Simulation summary

We ran r2SCAN+rVV10 on I4122 CdAs2(100) on F-43m InP(111)A, fit 2 and found that its work of separation is 0.867 J/m², its shortest distance across is 2.29 Å and its interface dipole is -1.03 eV.
When a SiGe(110)/Ge(110) junction is calculated with r2SCAN+rVV10, the work of separation is 2.87 J/m², the shortest distance across is 2.40 Å and the interface dipole is 0.0213 eV.